At the HSE06 hybrid DFT level, Ga on As's site next to Ga on As's site in zinc-blende GaAs (space group F-43m) (remark: another spin is within 0.1 eV) shows a magnetic moment (q = +1) of 1 μ_B and a magnetic moment (q = 0) of 2 μ_B.

At the HSE06 hybrid DFT level, an yttrium vacancy defect paired with yttrium-site silicon (Vac_Y–Si_Y) in cubic yttria shows a magnetic moment (q = -2) of 0 μ_B.

At the HSE06 hybrid DFT level, Mo on W's site next to N on S's site in 2H-WS2 (space group P63/mmc) shows a magnetic moment (q = 0) of 1 μ_B and a magnetic moment (q = -1) of 0 μ_B.

At the HSE06 hybrid DFT level, zinc-site tin paired with zinc-site gallium (Sn_Zn–Ga_Zn) in zincite (zinc(II) oxide) shows a magnetic moment (q = +3) of 0 μ_B and a magnetic moment (q = +1) of 0 μ_B.

At the HSE06 hybrid DFT level, an interstitial hydrogen atom paired with a zirconium vacancy defect (H_i–Vac_Zr) in HZO (space group Pc) (ordered alloy structure) (remark: the host may rearrange around v_Zr–H_i(+1)) shows a magnetic moment (q = +1) of 0 μ_B.

At the HSE06 hybrid DFT level, Sc on Ga's site next to a vacancy of N in wurtzite GaN (space group P63mc) (remark: another spin is within 0.1 eV) shows a magnetic moment (q = -1) of 2 μ_B.

At the HSE06 hybrid DFT level, a silicon vacancy defect paired with antisite carbon on the silicon sublattice (Vac_Si–C_Si) in 3C-silicon carbide (space group F-43m) (remark: C_Si–v_Si(+1) can rearrange into a lower defect; C_Si–v_Si can rearrange into a lower defect) shows a magnetic moment (q = +1) of 1 μ_B.

According to HSE06 hybrid DFT, a gallium vacancy defect paired with antisite zinc on the gallium sublattice (Vac_Ga–Zn_Ga) in IGZO (space group P2/m) (ordered alloy structure) (remark: Zn_Ga–v_Ga(+1) can rearrange into a lower defect; the host may rearrange around Zn_Ga–v_Ga(+1)) has a magnetic moment (q = +1) of 3 μ_B.

According to HSE06 hybrid DFT, S on O's site next to Zr on Si's site in α-quartz SiO2 (space group P3221) (remark: the host may rearrange around S_O–Zr_Si(+2)) has a magnetic moment (q = +2) of 0 μ_B.

According to HSE06 hybrid DFT, a vacancy of Si next to a vacancy of Si in diamond cubic Si (space group Fd-3m) has a magnetic moment (q = +1) of 1 μ_B, a magnetic moment (q = 0) of 0 μ_B and a magnetic moment (q = -2) of 0 μ_B.

At the HSE06 hybrid DFT level, an indium vacancy defect paired with phosphorus-site nitrogen (Vac_In–N_P) in cubic indium(III) phosphide (space group F-43m) (remark: N_P–v_In can rearrange into a lower defect) shows a magnetic moment (q = -2) of 1 μ_B and a magnetic moment (q = -3) of 0 μ_B.

According to HSE06 hybrid DFT, hafnium-site titanium paired with hafnium-site silicon (Ti_Hf–Si_Hf) in baddeleyite-type hafnia (remark: Si_Hf–Ti_Hf(-4) may not be converged) has a magnetic moment (q = -4) of 2 μ_B.

At the HSE06 hybrid DFT level, silicon-site germanium (Ge_Si) in β-silicon nitride shows a magnetic moment (q = 0) of 0 μ_B and a magnetic moment (q = -2) of 0 μ_B.

According to HSE06 hybrid DFT, an interstitial oxygen atom paired with a germanium vacancy defect (O_i–Vac_Ge) in zinc-blende SiGe (space group F-43m) (ordered alloy structure) (remark: v_Ge–O_i can rearrange into a lower defect) has a magnetic moment (q = 0) of 0 μ_B.

According to HSE06 hybrid DFT, tin-site potassium (K_Sn) in romarchite (stannous oxide) has a magnetic moment (q = -1) of 0 μ_B.

At the HSE06 hybrid DFT level, gallium-site titanium paired with oxygen-site sulfur (Ti_Ga–S_O) in β-gallium(III) oxide shows a magnetic moment (q = +3) of 0 μ_B, a magnetic moment (q = +1) of 0 μ_B and a magnetic moment (q = 0) of 1 μ_B.